Calculated properties

## Y<sub>6</sub>Pd<sub>2</sub>C in P2<sub>1</sub>/c
r²SCAN results
cell volume V: 449.3 Å³
number of atoms in the cell: 18
volume per atom: 24.96 Å³

## Xe in Fm-3m
r2SCAN+D3(BJ) results
cell volume V (4 atoms): 244.9 Å³
volume per atom: 61.22 Å³

## AcPdPbBi in P4/nmm
PBE results
cell volume V (8 atoms): 237.6 Å³
volume per atom: 29.70 Å³

## LaYTi<sub>2</sub>O<sub>6</sub> in P-3m1
PBE results
cell volume V (10 atoms): 136.7 Å³

## K<sub>2</sub>Fe<sub>3</sub>U<sub>2</sub>O<sub>10</sub> in P1
r2SCAN+U results
cell volume V (Z = 1): 248.0 Å³
volume per atom: 14.59 Å³

## CuAlPt<sub>2</sub>F<sub>12</sub> in P-1
PET-MAD-S 1.6 (machine-learned potential) results
cell volume V: 193.1 Å³
number of atoms in the cell: 16

## CaC<sub>2</sub> (calcium dicarbide) in I4/mmm
PET-OMat-S (machine-learned potential) results
cell volume V (6 atoms): 96.54 Å³

## Cd<sub>6</sub>TeS<sub>4</sub>Se in Cm
PBEsol results
cell volume V: 643.1 Å³
number of atoms in the cell: 24

## Pb<sub>5</sub>C<sub>4</sub>Ge in P3m1
rev-vdW-DF2 results
cell volume V: 213.6 Å³
number of atoms in the cell: 10

## Ba<sub>2</sub>OI<sub>2</sub> in Cmmm
MACE-MPA-0+D3(BJ) (machine-learned potential) results
cell volume V: 345.1 Å³
number of formula units Z: 2

## La<sub>2</sub>BeSb<sub>4</sub> in P-4m2
r2SCAN+rVV10 results
cell volume V: 190.3 Å³
number of atoms in the cell: 7

## RhPt<sub>4</sub>Ga<sub>3</sub> in Pbam
PBE results
cell volume V (Z = 2): 240.5 Å³

## ZrRhIn5 in P4/mmm
r²SCAN results
cell volume V (7 atoms): 151.8 Å³

## Zn₄Cd₂TeSSe₄ in P1, #1
LDA results
cell volume V (Z = 1): 286.7 Å³

## SrIn<sub>4</sub>Ge<sub>2</sub> in Cmmm
r²SCAN results
cell volume V: 366.7 Å³
number of atoms in the cell: 14
volume per atom: 26.19 Å³

## ordered Cs<sub>0.5</sub>Rb<sub>1.5</sub>PI<sub>5</sub> in Pmm2
HSE06 results
cell volume V (16 atoms): 753.3 Å³
volume per atom: 47.08 Å³